DFT results

## ordered Ga₀.₅Al₁.₅O₃ (space group #148)
r2SCAN results
compressive thermal stress along a per unit temperature rise in a fixed cell at 300 K: 4.3 MPa/K
b-axis thermal pressure coefficient at 300 K: 4.3 MPa/K
thermal pressure coefficient along the c axis at 300 K: 4.4 MPa/K

## ruthenium (0001) (P6₃/mmc) on Ca₄Bi₂O (001) (I4/mmm)
r²SCAN+rVV10 results
closest atomic contact across the interface: 2.82 Å
interface dipole: 2.22 eV

## ZrPd₃In₂ (space group #123)
r2SCAN results
cell volume per atom: 18.1 Å³ per atom

## Ta₂CSeS (space group #156)
r²SCAN+rVV10 results
real dielectric function ε_1(633 nm): 5.5
imaginary part of the relative permittivity at 633 nm: 4.9

## Hf₄NbPd₃ (space group #123)
r2SCAN results
mean Bader charge on hafnium atoms: 1.30 e
mean Bader charge on niobium atoms: -0.56 e
mean Bader charge on palladium atoms: -1.54 e

## Sr₂NiO₃F (space group #107)
r²SCAN+U results
imaginary dielectric function ε_2 (interband only) at 0.5 eV: 10
imaginary dielectric function ε_2 (interband only) at 0.75 eV: 15
imaginary dielectric function ε_2 (interband only) at 1 eV: 5.7
imaginary dielectric function ε_2 (interband only) at 1.25 eV: 2.6
imaginary dielectric function ε_2 (interband only) at 1.5 eV: 1.9
imaginary dielectric function ε_2 (interband only) at 2 eV: 0.91

## BaNpO₄(OH)·H₂O (space group #2)
r²SCAN+rVV10 results
energy of the self-trapped hole level above the valence band maximum: 1.27 eV
stabilisation energy of the self-trapped hole relative to the delocalised hole: 0.539 eV

## Y₂Rh₅As₂ (space group #123)
r2SCAN results
bare plasma frequency ω_pl: 3.20 eV
rms band velocity at the Fermi level: 3.74 ×10⁵ m/s
interconnect figure of merit ρλ: 20.9 ×10⁻¹⁶ Ω m²
lowest plasma frequency ω_p: 3.06 eV
maximum plasma frequency: 3.27 eV
best-axis ρλ: 19.1 ×10⁻¹⁶ Ω m²

## KNaS (space group Pnma), Tb on Na's site
r²SCAN with HSE06 band edges results
remark: further charges may be stable
zero-phonon line energy E_ZPL for capture of a hole by the defect with charge +1: 2.66 eV
relaxation energy for hole capture in charge state +1: 0.71 eV
mean phonon energy of the q → q + 1 hole-capture transition with q = +1: 26 meV
Huang–Rhys factor S (lower bound, hole capture, q = +1): 27.3
classical activation barrier to radiationless hole capture at a centre of charge +1: 1.35 eV
luminescence peak if a centre of charge +1 captures a hole radiatively: 1.95 eV

## RbMnScS₃ (space group #63)
r²SCAN shifted to the HSE06 gap results
RI at 589 nm (along a): 2.50
index of refraction for b-polarized light (589 nm): 2.19
n (E ∥ c, λ = 589 nm): 2.55

## AgSe2O5 (space group C2/c), at 300 K
r²SCAN+rVV10 results
median phonon mean free path for heat conduction: 16 nm
median group velocity of heat-carrying phonons: 1.7 km s⁻¹
κ-weighted median phonon relaxation time: 8.5 ps

## Nb₅B₂Sb (space group #140)
r2SCAN results
absorptive part ε_2 of the interband dielectric function averaged from 800 to 2500 nm: 41

## Ag₃Bi (space group #59)
r2SCAN results
modulus of rigidity (G): 16.0 GPa
Young's modulus E: 44.8 GPa
Poisson's ratio: 0.40
D_calc: 10.7 g/cm^3
K: 72.7 GPa
elastic anisotropy (universal index): 1.9

## ZnSiAsP (space group #24)
r²SCAN with spin–orbit coupling results
thermoelectric power of the undoped crystal parallel to the a axis at 900 K: 147 μV K⁻¹
Seebeck coefficient along b at zero doping and T = 900 K: -64 μV K⁻¹
intrinsic S_cc(900 K): -136 μV K⁻¹

## BaMgZnSi₂ (space group #119)
r2SCAN results
magnitude of C_Q(Mg): 2.85 MHz
highest Mg NQR frequency: 0.854 MHz
principal EFG component V_zz at the Zn site: -0.99 ×10²¹ V/m²
EFG asymmetry parameter η at the Zn site: 0.00
magnitude of C_Q(Zn): 2.92 MHz
highest Zn NQR frequency: 0.877 MHz

## Li(O₂)₄ (space group #166), (01-12) surface plane, half a layer of O termination above half a layer of O and 2 O
r2SCAN results
electron work function: 5.24 eV

## KYGeCl₆ (space group #163)
r²SCAN+rVV10 shifted to the HSE06 gap results
long-wavelength refractive index: 1.81
ε_inf: 3.29
n(589 nm): 1.86
optical birefringence (λ → ∞): 0.048
birefringence Δn at 589 nm: 0.057
Abbe value: 24

## C15 ZrIr₂, (1 1 0) surface plane, Ir termination above ZrIr
r2SCAN results
electron work function: 4.80 eV

## SrCuO₆I (space group #149), uniaxial [1-100] strain of +0.75%
SevenNet-0+D3(BJ) (machine-learned potential) results
cell volume per atom: 13.8 Å³ per atom

## Sc₂S (space group #164)
AM05 results
E_form: -1.25 eV per atom

## Na₂BiInSe₄ (space group #10)
r²SCAN+rVV10+SOC results
E_form: -0.88 eV per atom

## Ba₂HfZrN₄ (space group #99)
r2SCAN results
bulk modulus: 110 GPa

## C₃H₆LiO₇P (space group #2)
r²SCAN+rVV10 results
convex hull distance ΔE_hull: 126 meV per atom
atomization energy per atom: 4.69 eV per atom
D_calc: 1.93 g/cm^3

## NiPtHfO₆ (space group #102), evaluated at temperature T = 600 K
r²SCAN+U results
median phonon mean free path for heat conduction: 20 nm
median group velocity of heat-carrying phonons: 2.5 km s⁻¹
κ-weighted median phonon relaxation time: 7.4 ps